Simulation summary

With r2SCAN+D3(BJ), we obtain for ScHSSe (Cmc21) ((010)-plane biaxial strain: +3%) a longest distance from S to its first shell of neighbours of 2.627 Å and a strain normal to the (010) plane of -2.587 %.